{"formula": "In2AsTe", "sg": "R-3m", "xc": "a learned potential, harmonic, at constant volume, without any electrons' part, on a structure that the potential relaxed and DFT didn't", "harmonic heat capacity at 298 K by a learned potential [J/(mol K)]": 97.6}
{"formula": "Sc2IrRuCo4C2", "sg": "#139", "xc": "PBEsol+DMFT", "electronic heat capacity coefficient γ [mJ/(mol K²)]": 32.60}